DFT results

compound	space group	method	remark	result
MgZnF4	Cmmm	LDA	-	conventional cell volume 131.7 Å³; number of formula units Z 2
Cd4HgS4Te	Imm2	PET-OMAD-S (machine-learned potential)	-	unit cell volume 531.4 Å³; number of atoms in the cell 20
KGaGeSe2S2	C2	PBEsol+D3(BJ)	-	cell volume V 360.7 Å³; number of formula units Z 2
In2AlBP4	Amm2	LDA	-	unit cell volume 316.7 Å³; number of formula units Z 2
Sb4SeS5	Cm	PBE+D3(BJ)	-	volume of the unit cell (20 atoms) 481.2 Å³
AgP2O6	P2/m	r²SCAN	-	unit cell volume (18 atoms) 280.3 Å³
RbGaGeBr5Cl	P1	MACE-MPA-0 (machine-learned potential)	-	cell volume V (Z = 1) 323.6 Å³; volume per atom 35.95 Å³
SnZrBr6	R-3	PET-OMAD-S (machine-learned potential)	-	unit cell volume (hexagonal axes, 24 atoms) 755.4 Å³; volume per atom 31.48 Å³
Mg2ScNi9	R-3m	GGA-PBEsol	-	volume of the conventional unit cell (hexagonal axes, 36 atoms) 448.3 Å³
Ga2AlBi3	I-4m2	GGA-PBEsol	-	cell volume V (12 atoms) 381.1 Å³
ordered Zn0.375Cd0.625Te	P1	bond-order (force field)	doubtful: it relaxed to a cell whose proportions differ from the given one's by over 8%	unit cell volume (16 atoms) 624.5 Å³
Ni2AuCuIn8	P422	HSE	-	unit cell volume (12 atoms) 236.8 Å³